Q: What does hybrid DFT (HSE06) give for intermetallic CaMgAgLa [Imm2, orthorhombic]?
A: The cell volume V (Z = 2) is 232.6 Å³ and the volume per atom is 29.08 Å³.

Q: What does DFT (r2SCAN) give for intermetallic ScRu2Al [Fm-3m, cubic]?
A: The cell volume V (16 atoms) is 235.8 Å³ and the volume per atom is 14.74 Å³.

Task: estimate the MACE-MPA-0 (machine-learned potential) result for MgLu2Ga [Fm-3m].
Answer: cell volume (Z = 4) 370.6 Å³

Task: estimate the DFT (r2SCAN) result for CrV2O7 (chromium vanadium oxide) [C2/m, monoclinic].
Answer: cell volume V (Z = 2) 267.8 Å³

Q: What does DFT (r2SCAN) give for Mg4Hf4CuAg3Zn4 [P-43m, cubic]?
A: The unit cell volume is 278.8 Å³ and the number of formula units Z is 1.

Q: What does DFT (PBEsol) give for PdSi2 (palladium silicide) [Fm-3m, cubic]?
A: The volume of the conventional unit cell (12 atoms) is 190.4 Å³ and the volume per atom is 15.87 Å³.

Task: estimate the DFT (r2SCAN) result for Cr5BeB4 (chromium beryllium boride) [P4/m, tetragonal].
Answer: unit cell volume (Z = 1) 84.70 Å³ and volume per atom 8.470 Å³

Q: What does HISS give for Ag2AlAsS4 [P1, triclinic]?
A: The unit-cell volume (8 atoms) is 177.4 Å³.

Q: What does DFT (PBEsol) give for Nb2Ti3C5 (niobium titanium carbide) [C2/m, monoclinic]?
A: The cell volume V (20 atoms) is 207.4 Å³.

Q: What does SG4 give for intermetallic TaW7 [P-4m2, tetragonal]?
A: The unit-cell volume is 129.7 Å³ and the number of formula units Z is 1.

Q: What does r²SCAN+rVV10 give for Ba2In2Bi2P [C2/m]?
A: The cell volume V (14 atoms) is 457.2 Å³.

Q: What does DFT (r2SCAN) give for Mg6SSe2Te3 [Pm]?
A: The unit cell volume is 348.9 Å³, the number of atoms in the cell is 12 and the volume per atom is 29.08 Å³.